DFT results

| Compound | Symmetry | Method | Result |
|---|---|---|---|
| cubic LiPdGa2 | Fm-3m, #225 | r2SCAN | conventional cell volume 227.9 Å³; number of formula units Z 4 |
| triclinic BiSbSe4 | P-1, #2 | HSE06+D3 | cell volume 348.3 Å³; number of atoms in the cell 12 |
| pyrite iridium dioxide | - | LDA | unit-cell volume (12 atoms) 112.4 Å³ |
| tetragonal NbWO5 | I4mm, #107 | PBEsol | volume of the unit cell (14 atoms) 256.3 Å³ |
| tetragonal Sr3HfGeO7 | I4mm, #107 | PBEsol | unit cell volume 322.1 Å³; number of atoms in the cell 24 |
| alpha-cuprous azide | - | r2SCANh | unit cell volume (Z = 8) 421.8 Å³ |
| monoclinic InGa2P3 | C2/m, #12 | PBEsol | cell volume V 524.2 Å³; number of atoms in the cell 24 |
| CaMgSF2 | P4mm | PET-MAD-S 1.6 (machine-learned potential) | unit cell volume (Z = 1) 80.67 Å³ |